Calculated properties

TlTaF8 (space group Amm2) by WC -> cell volume 281.1 Å³, number of atoms in the cell 20
YLaPdCu (space group F-43m) by HISS -> conventional cell volume (16 atoms) 375.2 Å³
HgZnSSe (space group Cm) by GGA-PBEsol -> unit cell volume (16 atoms) 380.4 Å³
Al2O (space group I41/amd) by GGA-PBEsol -> volume of the conventional unit cell (12 atoms) 149.3 Å³
Nb2CN (space group P4/mmm) by GGA-PBE -> conventional cell volume 43.87 Å³, number of formula units Z 1
LuFeC2 (space group P4/nmm) by PET-OMat-S (machine-learned potential) -> cell volume (8 atoms) 87.07 Å³, volume per atom 10.88 Å³
TiPt2S2Se4 (space group P3m1) by r2SCAN+D3(BJ) -> unit-cell volume 189.0 Å³, number of formula units Z 1
C6HI2N3O6 (space group C2) by rVV10 -> unit cell volume (Z = 2) 535.4 Å³, volume per atom 14.87 Å³
C17H16O4 (space group P1) by r2SCAN+rVV10 -> unit cell volume (Z = 1) 321.5 Å³
Nd2Pr2Cr2As5 (space group P-3m1) by GGA-PBE -> cell volume 273.0 Å³, number of formula units Z 1
Sr3AlN3 (space group P63/m) by GGA-PBE -> conventional cell volume 273.1 Å³, number of atoms in the cell 14
K2Te4O9 (space group P21/c) by r²SCAN -> volume of the unit cell 1042 Å³, number of atoms in the cell 60
Rh3Al4 (space group I4/mmm) by GGA-PBE -> unit cell volume 210.4 Å³, number of atoms in the cell 14
cubic perovskite CsHgF3 (space group Pm-3m) by PBE+D4 -> cell volume V (5 atoms) 101.4 Å³
TiPdNiGa (space group F-43m) by r²SCAN -> cell volume 220.5 Å³, number of formula units Z 4, volume per atom 13.78 Å³
RhCo2Ni (space group Pmm2) by PET-OMat-S (machine-learned potential) -> unit-cell volume 47.21 Å³, number of formula units Z 1
rock salt BaTe (space group Fm-3m) by r²SCAN -> volume of the conventional unit cell (8 atoms) 355.9 Å³
cubic BaSnO3 by vdW-DF-C09 -> unit cell volume (5 atoms) 71.56 Å³
ThVN2 (space group Pnma) by r²SCAN -> cell volume 209.3 Å³, number of atoms in the cell 16
AgH (space group F-43m) by r2SCAN+rVV10 -> conventional cell volume (8 atoms) 89.28 Å³, volume per atom 11.16 Å³
Ni (space group Fm-3m) by GGA-PBEsol -> volume of the unit cell 41.48 Å³, number of atoms in the cell 4, volume per atom 10.37 Å³
PdAg (space group P-6m2) by GGA-PBEsol -> unit cell volume (Z = 1) 30.98 Å³
Cs2SrCdBr6 (space group Fm-3m) by mBEEF -> volume of the conventional unit cell (Z = 4) 1563 Å³
Ga3Al5N7As (space group P3m1) by PET-MAD-S 1.6 (machine-learned potential) -> conventional cell volume (Z = 1) 196.6 Å³, volume per atom 12.29 Å³